DFT results

LaAuIn [Pnma] by r2SCAN => unit cell volume 307.7 Å³, number of formula units Z 4, volume per atom 25.64 Å³